DFT results

Crystal  Space group  Functional  Zero-frequency birefringence at the independent-particle level  Long-wavelength refractive index (IPA)
MoTeSe  P$\bar{3}$m1  r2SCAN with independent particles and HSE06's gap, at long wavelengths  0.751  3.81